First-principles data

Au1 Ga1 S1 Te1 (Pm) was studied in PBE, where its unit cell volume equals 226.4 Å³ and its number of formula units Z equals 2.
Within r2SCAN, ZnScGaSe3Te (P1) is found to have a unit cell volume (7 atoms) of 197.6 Å³ and a volume per atom of 28.23 Å³.
Within r2SCAN, Ag2 O7 W2 (P-1) is found to have a unit cell volume (Z = 2) of 300.5 Å³ and a volume per atom of 13.66 Å³.
B14 Rh2 Y3 (P2/m) was studied in r2SCAN, where its unit cell volume equals 191.3 Å³ and its number of formula units Z equals 1.
Within PBEsol, SmScGe (I4/mmm) is found to have a unit cell volume of 288.5 Å³ and a number of formula units Z of 4.
Hf1 N3 Nb2 (P-3m1) was studied in PBEsol, where its unit cell volume (Z = 1) equals 64.57 Å³.
H1 In1 Sn1 Sr1 (P3m1) was studied in SCAN+rVV10, where its unit cell volume equals 96.50 Å³ and its number of formula units Z equals 1.
O3 Sr1 Zr1 (Imma) was studied in rigid-ion Morse (force field), where its unit cell volume equals 282.0 Å³ and its number of formula units Z equals 4.
Li2CoRhO4 (C2/m) was studied in PBE, where its unit cell volume (16 atoms) equals 142.8 Å³.
Within r2SCAN, Ba1 Cd1 (Pm-3m) is found to have a unit cell volume (2 atoms) of 76.64 Å³ and a volume per atom of 38.32 Å³.
Within r2SCAN+U, Mg13 Ni4 O18 V1 (C2/m) is found to have a unit cell volume (144 atoms) of 1339 Å³.
O2 Ti1 (P3221) was studied in PET-MAD-S 1.6 (machine-learned potential), where its unit cell volume (9 atoms) equals 177.7 Å³ and its volume per atom equals 19.75 Å³.
Within r2SCAN, YbMg2Bi2 (P-3m1) is found to have a unit cell volume of 148.5 Å³ and a number of atoms in the cell of 5.
Within r2SCAN+rVV10, Bi30 Cr1 Gd1 S8 Se40 (P1) is found to have a unit cell volume (80 atoms) of 2363 Å³ and a volume per atom of 29.54 Å³.
Within HSE06, As1 O3 Y1 (R3m) is found to have a unit cell volume (hexagonal axes) of 260.9 Å³, a number of atoms in the cell of 15 and a volume per atom of 17.40 Å³.
Within SevenNet-0 (machine-learned potential), Co1 Si1 (P63/mmc) is found to have a unit cell volume of 57.33 Å³ and a number of atoms in the cell of 4.